First-principles data

Formula & Symmetry & Functional & Calculated energy gap E$_g$ in the insulating spin channel [eV] \\
\hline
AmO2 & Fm-3m & r²SCAN & 4.11 \\
RuCo$_2$Sr$_3$O$_9$ & P1 & r2SCAN+U & 0.98 \\
K2NaCeF8 & I-4m2 & r²SCAN & 3.31 \\
GaMgF$_6$ & Fm-3m & r²SCAN & 7.91 \\
K2NiF4-type CoSr$_2$O$_4$ & - & r2SCAN+U & 1.25 \\
AlCr4S8 & F-43m & r²SCAN & 1.60 \\